CrP2S6 (space group R3, rhombohedral)
functional: r2SCAN+rVV10
average phonon frequency of the Cr atoms: 201 cm⁻¹
average phonon frequency of the P atoms: 375 cm⁻¹
average phonon frequency of the S atoms: 238 cm⁻¹

Na2BiPuO6 (space group R3, rhombohedral)
functional: r2SCAN+U
distance to the convex hull: 81 meV per atom
calculated density: 6.92 g cm⁻³

I4/mmm OsAl2 (001) with a P4/mmm PdHg (101) overlayer
functional: r2SCAN+rVV10
shortest distance across the interface: 2.51 Å
dipole potential step across the interface: 1.38 eV

Zr4AuSnC2 (space group P-6m2, hexagonal)
functional: DFT-r2SCAN
shear modulus of elasticity: 59.1 GPa
Young modulus: 156 GPa
transverse contraction ratio: 0.32
calculated density: 8.33 g cm⁻³
incompressibility K: 145 GPa
universal anisotropy index A^U: 0.39

YAl7N8 (space group Cm)
functional: DFT-r2SCAN
orientationally averaged static dielectric constant ε(0): 9.3
average polar optical phonon energy ħω_po: 102 meV
mean phonon energy: 61 meV

NaLaP2O7 (space group Pnma, orthorhombic)
functional: DFT-HSE06
high-frequency dielectric constant: 2.68
optical refractive index: 1.64
birefringence: 0.034
reflectance R (hν < E_g): 0.058
α_e: 12.6 Å³ per formula unit

ZnPSeS2 (space group C2/m, monoclinic)
functional: r2SCAN+rVV10 and r2SCAN
Frohlich constant for electrons: 1.02
polaron binding energy E_pol (electron): 24 meV
m*_pol (electron): 0.32 m_e
hole Fröhlich parameter α_h: 1.66
binding energy E_pol of a hole polaron: 40 meV
effective mass of the hole polaron: 0.96 m_e

AuAl (space group C2/m, monoclinic)
functional: DFT-r2SCAN
magnetization M: 0.00 μB per atom